Simulation summary

intermetallic Ti2AuAg [#25] by AM05 (remark: doubtful: it includes the strain energy of another functional's geometry) => structural energy difference relative to the Pmma form 120.9 meV atom⁻¹